Calculated properties

## HfSnS2Se2 (No. 6)
SevenNet-0+D3(BJ) (machine-learned potential) results
conventional cell volume (Z = 1): 138.2 Å³